First-principles data

1. Im-3m Li(100) on Fm-3m VN(100): r2SCAN+rVV10 work of separation per unit area 1.74 J m⁻², minimum distance across the interface d_min 1.89 Å, ΔΦ (Li relative to VN) -0.681 eV
2. hexagonal WSe2(0001)/zinc-blende AlSb(111)B interface: r2SCAN+rVV10 work of separation per unit area 0.389 J m⁻², minimum distance across the interface d_min 2.53 Å, interfacial dipole -0.540 eV
3. orthorhombic CaAg(010)/trigonal La2O2S(0001) interface: r2SCAN+rVV10 (remark: this method failed a lab check: work of separation) work of separation per unit area 0.73 J m⁻²
4. I4/mmm Ca2ZnN2(001) on F-43m InP(110): r2SCAN+rVV10 work of separation per unit area 0.699 J m⁻², minimum distance across the interface d_min 2.26 Å, interfacial dipole -2.46 eV
5. P63/mmc Mg(0001) on Pnma TiSi(001): r2SCAN+rVV10 work of separation per unit area 1.71 J m⁻², minimum distance across the interface d_min 2.69 Å, ΔΦ (Mg relative to TiSi) -0.0838 eV
6. Ir(001)/ZnWO4(010) stack: r2SCAN+rVV10 (remark: this method failed a lab check: a work of adhesion's change between two substrates) interface separation energy 1.12 J m⁻², W_adh (upper limit 2 × metal surface energy) 1.12 J m⁻², Young contact angle θY 133 °
7. monoclinic Ta2O5(100)/orthorhombic BaZnF4(110) interface: r2SCAN+rVV10 work of separation per unit area 1.27 J m⁻², minimum distance across the interface d_min 1.97 Å, interfacial dipole 0.50 eV
8. Ca(001) on N-ended Ta2N(0001) (ε-Fe2N structure): r2SCAN+rVV10 interface separation energy 2.17 J m⁻², W_adh (upper limit 2 × metal surface energy) 1.10 J m⁻², Young contact angle θY 0 °, equilibrium interfacial distance d0 1.67 Å
9. B2 HoMg(100)/orthorhombic SrV2O6(001) interface: r2SCAN+rVV10 (remark: this method failed a lab check: work of separation) work of separation per unit area 2.77 J m⁻²
10. Ba(110)/WC-terminated W2C(110) stack: r2SCAN+rVV10 interface separation energy 2.43 J m⁻², W_adh (upper limit 2 × metal surface energy) 0.798 J m⁻², Young contact angle θY 0 °, equilibrium interfacial distance d0 1.88 Å
11. C2/c GdNbO4(110) on Pbcn AlTaO4(010): r2SCAN+rVV10 work of separation per unit area 1.49 J m⁻², minimum distance across the interface d_min 1.82 Å, interfacial dipole -1.73 eV
12. Cmcm ScSi(001) on Pnma NiSi(001), fit 2: r2SCAN+rVV10 work of separation per unit area 2.95 J m⁻², minimum distance across the interface d_min 2.26 Å, ΔΦ (ScSi relative to NiSi) -0.904 eV
13. Cmcm TaB(001) on P4/nmm NaMgAs(001): r2SCAN+rVV10 (remark: this method failed a lab check: work of separation) work of separation per unit area 1.32 J m⁻²
14. tetragonal BaTe2(112)/rhombohedral B(11-20) interface: r2SCAN+rVV10 work of separation per unit area 1.50 J m⁻², minimum distance across the interface d_min 2.22 Å, interfacial dipole -0.66 eV
15. orthorhombic Ba2ZnBi2(010)/cubic Lu2Ti2O7(100) interface: r2SCAN+rVV10 work of separation per unit area 1.04 J m⁻², minimum distance across the interface d_min 2.42 Å, interfacial dipole -0.49 eV
16. P63/mmc Ru(10-10) on I4/mmm Cs2HgO2(001): r2SCAN+rVV10 (remark: this method failed a lab check: work of separation) work of separation per unit area 1.13 J m⁻²
17. cubic YP(100)/cubic ZnSe(100) interface: r2SCAN+rVV10 (remark: this method failed a lab check: work of separation) work of separation per unit area 1.10 J m⁻²
18. monoclinic AlGa3N4(010) [wurtzite (11-20)]/tetragonal InGaP2(100) [zincblende (110)] interface: r2SCAN+rVV10 work of separation per unit area 1.21 J m⁻², minimum distance across the interface d_min 1.79 Å, interfacial dipole -0.38 eV
19. Pca21 ZrO2(210) on Pmc21 AlGaN2(100) [wurtzite (11-20)]: r2SCAN+rVV10 work of separation per unit area 2.13 J m⁻², minimum distance across the interface d_min 1.81 Å, interfacial dipole -0.513 eV
20. hexagonal Co(10-10)/PbFCl-type CaHBr(001) interface: r2SCAN+rVV10 (remark: this method failed a lab check: work of separation) work of separation per unit area 0.421 J m⁻²
21. cubic CdS(110)/orthorhombic MgTe2O5(001) interface: r2SCAN+rVV10 work of separation per unit area 0.325 J m⁻², minimum distance across the interface d_min 2.37 Å, interfacial dipole 0.936 eV
22. fcc Au(111)/rock-salt HoN(100) interface: r2SCAN+rVV10 (remark: this method failed a lab check: work of separation) work of separation per unit area 1.49 J m⁻²
23. fcc Au(111)/mullite-type Bi2Al4O9(010) interface: r2SCAN+rVV10 (remark: this method failed a lab check: work of separation) work of separation per unit area 0.363 J m⁻²
24. R-3m Ba3V2O8(0001) on P63/mmc InGaO3(0001): r2SCAN+rVV10 work of separation per unit area 0.25 J m⁻², minimum distance across the interface d_min 2.97 Å, interfacial dipole 0.41 eV
25. trigonal ZrS2(0001)/marcasite-type OsSb2(110) interface: r2SCAN+rVV10 work of separation per unit area 0.39 J m⁻², minimum distance across the interface d_min 2.85 Å, interfacial dipole 1.23 eV
26. F-43m TiNiSn(110) on Fd-3m ZnGa2O4(110): r2SCAN+rVV10 work of separation per unit area 2.50 J m⁻², minimum distance across the interface d_min 1.82 Å, interfacial dipole -0.858 eV
27. R-3 CaPtF6(01-12) on P21 HfZrO4(102) [ferroelectric hafnia (210)]: r2SCAN+rVV10 work of separation per unit area 1.06 J m⁻², minimum distance across the interface d_min 2.10 Å, interfacial dipole 0.298 eV
28. rhombohedral MgB9N(0001)/cubic CdTe(111)B interface: r2SCAN+rVV10 work of separation per unit area 1.02 J m⁻², minimum distance across the interface d_min 2.34 Å, interfacial dipole -0.62 eV
29. rutile RuO2(110)/rhombohedral SrNiF6(11-20) interface: r2SCAN+rVV10 (remark: this method failed a lab check: work of separation) work of separation per unit area 0.72 J m⁻²
30. Fm-3m Au(100) on P4/nmm BaHI(001): r2SCAN+rVV10 (remark: this method failed a lab check: work of separation) work of separation per unit area 0.524 J m⁻²
31. Pnma CaSnO3(100) on Pnma LaRhO3(100): r2SCAN+rVV10 work of separation per unit area 3.47 J m⁻², minimum distance across the interface d_min 2.06 Å, interfacial dipole 0.0307 eV
32. tetragonal RbAgO(110)/cubic Si(110) interface: r2SCAN+rVV10 work of separation per unit area 0.861 J m⁻², minimum distance across the interface d_min 1.62 Å, interfacial dipole -2.80 eV